First-principles data

When O vacancy in Te2SeO7 (space group Pmn21) (site 4b at 0.16 0.43 0.24, in equilibrium with the phases into which the crystal would decompose) is calculated with r²SCAN+rVV10 with HSE06 band edges, the formation energy with Fermi level at valence band top (charge +2) is -1.82 eV.
When a missing Li atom (v_Li) in trigonal LiNbO3 (growth conditions giving the lowest defect formation energy) is calculated with r²SCAN with HSE06 band edges, the formation energy with Fermi level at valence band top (charge +2) is 0.00 eV and the formation energy with Fermi level at valence band top (charge -1) is 3.23 eV.